Computed values

| Crystal | Space group | System | Method | Remark | Result |
|---|---|---|---|---|---|
| RhAl6 | Cmcm | - | DFT-r2SCAN | - | CIE L* 87; CIELAB red-green coordinate a* 0.00; CIE b* 0.00; chroma C* 0.00 |
| Y2MnPdO6 | P21/c | - | r²SCAN+U | - | G 73.9 GPa; tensile modulus 196 GPa; Poisson coefficient 0.33; ρ 6.26 g cm⁻³; bulk modulus 185 GPa; universal anisotropy index A^U 0.37 |
| dicobalt germanide | P$\bar{6}$2m, #189 | - | DFT-HSE06 | doubtful: the cell isn't fully relaxed | DOS near E$_F$ (about ±0.2 eV) 0.128 states/eV per atom; degree of spin polarisation around E$_F$ 99.64 %; maximum local spin moment 1.845 μB |
| Cu2HfTe2Se | C2/m | F on Se's site, in the growth that favours it most | r²SCAN with HSE06 band edges | - | defect formation energy ΔH$_D$,q (q = +1, E$_F$ = E$_V$) 1.71 eV; defect formation energy ΔH$_D$,q (q = 0, E$_F$ = E$_V$) 2.51 eV; defect formation energy ΔH$_D$,q (q = -1, E$_F$ = E$_V$) 3.09 eV; defect formation energy ΔH$_D$,q (q = -2, E$_F$ = E$_V$) 4.45 eV |
| BiCuIn | F$\bar{4}$3m, #216 | - | DFT-r2SCAN | - | reflectance at a wavelength of 450 nm 70 %; reflectance at a wavelength of 550 nm 75 %; reflectance at a wavelength of 633 nm 74 %; reflectance at a wavelength of 650 nm 75 % |
| Al$_2$GaInN$_4$ | I$\bar{4}$, #82 | - | DFT-HSE06 | - | calculated E$_{gap}$ 3.4 eV |
| Ba$_4$GaPd$_4$ | P4$_2$/n, #86 | - | DFT-r2SCAN | - | ΔE$_f$ -0.6 eV/atom |
| MoTi$_4$ | I4/m, #87 | double counting: fixed, bands: r2scan, kelvin: 600 | r²SCAN+DMFT at 600 K with a fixed double counting | - | share of the density of states projected onto magnetic ions at the poorer gap edge in dynamical mean-field theory (0 if there is no gap or a wide band sets it) 0.00 % |